Simulation summary

compound	space group	method	bulk modulus [GPa]
monoclinic Ba2Pt6SnSi	No. 12	r2SCAN	106